DFT results

When Bi3Sb3F22 (P1) is calculated with HSEsol, the unit cell volume is 476.0 Å³ and the number of atoms in the cell is 28.
When the copper zirconium sulfide Cu2ZrS3 (C2/m) is calculated with PET-MAD-S 1.6 (machine-learned potential), the unit cell volume (Z = 4) is 454.0 Å³ and the volume per atom is 18.92 Å³.
We ran DFT-PBEsol on AlPS4 (I-4) and found that its unit cell volume is 264.0 Å³ and its number of atoms in the cell is 12.
When the hafnium palladium selenide HfPdSe4 (P2/m) is calculated with rev-vdW-DF2, the unit cell volume is 136.1 Å³, the number of formula units Z is 1 and the volume per atom is 22.69 Å³.